With SCAN+rVV10, we obtain for HfSnPtS6 in P3m1 (remark: doubtful: it includes the strain energy of another functional's geometry) an E_form of -0.97 eV atom⁻¹.
Calculations on Sr2CaNi3Si6 in C2/m with r2SCAN+rVV10 yield an E_form of -0.59 eV atom⁻¹.